## tetragonal Zn4PtPd3Sr2 (space group P-4m2)
r2SCAN meta-GGA results
average Bader charge of Sr: 1.43 e
average Bader charge of Pd: -0.84 e
average Bader charge of Pt: -1.03 e
average Bader charge of Zn: 0.18 e

## orthorhombic WSc2N4 (space group Fddd)
MS-B86bl results
atomic volume: 13.3 Å^3/atom

## tetragonal ZnZrSc2C (space group P4/mmm)
r2SCAN meta-GGA results
Sc 3d projected DOS at the Fermi level (states/eV per Sc atom): 0.53
Zr 4d projected DOS at the Fermi level (states/eV per Zr atom): 0.67
Zn 3d projected DOS at the Fermi level (states/eV per Zn atom): 0.012
C 2p projected DOS at the Fermi level (states/eV per C atom): 0.046

## rhombohedral Rh2RuCo3 (space group R32)
r2SCAN meta-GGA results
maximum atomic magnetic moment μ_max: 2.16 μ_B
spontaneous magnetization: 1.28 T
magnitude of the spin polarisation of the Fermi-level density of states: 33 %
energy advantage of parallel spin alignment over the best alternative arrangement: 9.5 meV per magnetic atom

## monoclinic CrRbI3 (space group C2/c)
HSE06 hybrid DFT results
calculated Eg: 2.34 eV

## tetragonal AlGa2V (space group I-4m2)
r2SCAN meta-GGA results
formation enthalpy: -0.27 eV per atom

## Sc4Ru2RhGa (space group R-3m)
r2SCAN meta-GGA results
minimum Sc–Rh interatomic distance: 2.74 Å
minimum Sc–Ru interatomic distance: 2.76 Å
minimum Sc–Ga interatomic distance: 2.82 Å

## trigonal ZnGeTeO6 (space group P-31c)
r2SCAN meta-GGA results
bulk elastic modulus: 154 GPa

## tetragonal ScRbO2 (space group I-42d)
HSEsol results
calculated Eg: 5.02 eV

## SrPdPt3B (space group P6/mmm)
r2SCAN meta-GGA results
average Bader charge of Sr: 1.44 e
average Bader charge of Pd: -0.23 e
average Bader charge of Pt: -0.52 e
average Bader charge of B: 0.35 e

## Ta (space group P6/mmm)
r2SCAN meta-GGA results
remark: the magnetic order is undecided
maximum atomic magnetic moment μ_max: 0.07 μ_B
spontaneous magnetization: 0.02 T
magnitude of the spin polarisation of the Fermi-level density of states: 6 %
energy advantage of parallel spin alignment over the best alternative arrangement: 0.2 meV per magnetic atom

## rhombohedral AlScYLaO6 (space group R3), (0001)-plane biaxial strain: -0.8%
DFT (PBEsol) results
strain energy: 2.016 meV/atom
mean biaxial stress (tension positive): -3.222 GPa

## monoclinic Sc2YLa3O6 (space group C2/m), uniaxial strain ε = -0.5% along [001]
r2SCAN meta-GGA results
calculated Eg: 0.00 eV

## Cs2MnTe2 (space group Ibam)
HSE06 hybrid DFT results
calculated min. direct gap: 3.23 eV

## tetragonal CdTl2Cl2F2 (space group I4/mmm)
HSE06 hybrid DFT results
calculated min. direct gap: 4.42 eV
calculated band gap in the presence of spin-orbit coupling: 3.64 eV
calculated Eg^dir (with SOC): 4.22 eV

## trigonal Zn3MgSe2Te2 (space group P3m1), pressurized to 6 GPa
PET-OMat-S+D3(BJ) (machine-learned potential) results
remark: without LO-TO splitting
highest phonon wavenumber at q = 0 (without LO–TO splitting): 367 cm-1

## Rh7Ir2 (space group P-31m)
r2SCAN meta-GGA results
DOS at the Fermi level (SOC included): 1.07 per eV per atom
spin-orbit-corrected cohesive energy E_coh: 5.53 eV per atom

## triclinic CrAgF6 (space group P-1)
r2SCAN+U results
C24: -6.6 GPa
C25: 12.2 GPa
C26: -1.5 GPa
C34: 12.6 GPa
C35: -6.9 GPa
C36: -1.5 GPa

## tetragonal AgRhZr4 (space group P4/mmm)
r2SCAN meta-GGA results
Re εr at 633 nm wavelength: -0.20
imaginary part of the relative permittivity at 633 nm: 27

## beta-B2O3 (space group Cmc2_1)
r2SCAN meta-GGA results
mean B on-site force constant: 523 N/m
mean O on-site force constant: 477 N/m

## BaMnNiP2 (space group I-4m2)
M06-SX results
calculated Eg: 0.00 eV

## tetragonal Zn3Be2S4Se (space group I-4m2), +3.6% shear, axes [100] and [001]
r2SCAN meta-GGA results
lowest optical-branch frequency at the BZ center (negative for an imaginary mode): 73.87 cm-1
⟨ε∞⟩: 5.380
static refractive index n(0) averaged over directions: 2.319

## Sr5CaS6 (space group C2/m)
r2SCAN and r2SCAN+rVV10 results
static dielectric constant: 10.5

## trigonal KCs2Sb2Cl9 (space group P-3m1)
r2SCAN+rVV10 results
average Bader charge of Cs: 0.88 e
average Bader charge of K: 0.92 e
average Bader charge of Sb: 1.67 e
average Bader charge of Cl: -0.67 e

## Li2TlPuO6 (space group R3)
r2SCAN meta-GGA results
electron density-of-states effective mass: 1.2 mₑ
effective density of states for electrons at room temperature: 3.1e+19 cm⁻³
gap to the next-higher conduction band in the same spin channel: 0.53 eV
effective mass of a hole (m*h): 2.3 mₑ
density-of-states mass md* for holes: 6.2 mₑ
effective density of states in the valence band at room temperature: 3.9e+20 cm⁻³

## orthorhombic Ga2GeO5 (space group Pnnm), Ga 2p3/2
HSE06 hybrid DFT results
binding energy EB (E_VBM = 0): 1111.93 eV

## TaZn2Al5 (space group C2/m), Ni substituting for Zn, 12.5% Ni
r2SCAN meta-GGA results
electronic density of states near the Fermi level (within about 0.4 eV): 0.342 states/eV per atom

## La8Sn5S (space group I-4)
r2SCAN meta-GGA results
minimum La–S interatomic distance: 3.06 Å
minimum La–Sn interatomic distance: 3.21 Å

## Pa-3 RuTe2(100) on I-4 ZnIn2Te4(100)
r2SCAN+rVV10 with HSE06 band edges results
valence band offset Ev(RuTe2) − Ev(ZnIn2Te4): -0.342 eV
conduction band offset Ec(RuTe2) − Ec(ZnIn2Te4): -1.09 eV

## Rb3AmF8 (space group I4/mmm)
r2SCAN meta-GGA results
minimum Am–F interatomic distance: 2.18 Å
minimum Rb–F interatomic distance: 2.82 Å

## Al0.867Ru0.133P (space group F-43m), disordered solid solution
r2SCAN meta-GGA results
atomic volume: 20.2 Å^3/atom

## triclinic Cu2TeI3Br3 (space group P1)
DFT-LDA results
remark: doubtful: this method may have relaxed the cell to another structure than the given one
atomic volume: 29.6 Å^3/atom